Computed values

Calculations on Ca2Ni2GaC (Immm) with r2SCAN meta-GGA yield a volume of the conventional unit cell (Z = 2) of 213.6 Å³.
Calculations on Rb5AuI4 (I4/mmm) with r²SCAN+rVV10 yield a volume of the conventional unit cell of 944.6 Å³ and a number of formula units Z of 2.
Calculations on Sc2NbN3 (P-3m1) with r2SCAN meta-GGA yield a volume of the conventional unit cell of 66.18 Å³ and a number of formula units Z of 1.
Calculations on BaNiPb2 (Cmcm) with DFT-LDA yield a volume of the conventional unit cell (16 atoms) of 423.1 Å³.
With r²SCAN+rVV10, we obtain for FeAl (Imma) a volume of the conventional unit cell (8 atoms) of 101.1 Å³.
With r2SCAN meta-GGA, we obtain for BePbSb2 (I-42d) a volume of the conventional unit cell of 469.5 Å³ and a number of atoms in the cell of 16.
With MACE-MPA-0 (machine-learned potential), we obtain for NiCd3 (Pm-3m) a volume of the conventional unit cell (4 atoms) of 73.48 Å³ and a volume per atom of 18.37 Å³.
With GGA-PBEsol, we obtain for In2GaAs3 (I-4m2) a volume of the conventional unit cell (12 atoms) of 315.4 Å³.
With r²SCAN+rVV10, we obtain for Nd2BiO2 (P-3m1) a volume of the conventional unit cell of 108.4 Å³ and a number of atoms in the cell of 5.
With SevenNet-l3i5 (machine-learned potential), we obtain for MoFeB2 (Pmc21) a volume of the conventional unit cell (8 atoms) of 75.12 Å³.
With r²SCAN+D3(BJ), we obtain for Sc3S2 (R-3c) a volume of the conventional unit cell (hexagonal axes) of 586.9 Å³ and a number of atoms in the cell of 30.
With GFN1-xTB (tight binding), we obtain for PbSiGe6 (I-4) a volume of the conventional unit cell of 411.3 Å³ and a number of formula units Z of 2.
Calculations on BaSrTi2O6 (Pm) with rigid-ion Morse (force field) (remark: doubtful) yield a volume of the conventional unit cell (10 atoms) of 124.5 Å³.
Calculations on Lu31ScO32(O2)16 (Cm) with r2SCAN meta-GGA yield a volume of the conventional unit cell of 2314 Å³ and a number of atoms in the cell of 192.
Calculations on Nb3Pt3SnGeSi2 (Pm) with r2SCAN meta-GGA yield a volume of the conventional unit cell (Z = 1) of 175.0 Å³ and a volume per atom of 17.50 Å³.
With r2SCAN meta-GGA, we obtain for Tl3HgRu4O14 (R-3m) a volume of the conventional unit cell (hexagonal axes, 66 atoms) of 802.6 Å³ and a volume per atom of 12.16 Å³.